[Boltzmann transport at a constant relaxation time (r2SCAN's bands fitted to HSE06's, with spin-orbit coupling)] CsSbO₂ (C2/c), temperature: 300, bands: hse06, doping: 19: thermopower at 300 K for 10¹⁹ cm⁻³ hole doping within the constant scattering time approximation = 521 μV K⁻¹, conductivity mass of holes (p = 10¹⁹ cm⁻³, T = 300 K) = 2.93 m_0, Fermi surface complexity factor at a hole concentration of 10¹⁹ cm⁻³ and 300 K = 2.7, peak thermoelectric power factor (PF) for holes at 300 K with a constant relaxation time of 10 fs = 16.6 μW/(cm K²), maximum p-type power factor along the best axis at 300 K (τ = 10 fs) = 46.6 μW/(cm K²), ratio of the maximum p-type power factor along the best axis to the worst-axis power factor at the same carrier concentration and 300 K = 34.8